Crystal & Space group & Case & Method & Solar cell efficiency [%] & Open-circuit photovoltage under sunlight [V] & Short-circuit current density J$_{sc}$ normalized to solar irradiance [mA/W] & Solar cell fill factor in sunlight [%] \\
\hline
Ag3Cd3Ga11Te20 & R3 & light: sun, lifetime: 1, gap: HSE06, bands: semilocal & a photovoltaic cell's simulation (drift-diffusion, with HSE06's gap and AMSET on r2SCAN's bands) & 11.7 & 0.77 & 201 & 76 \\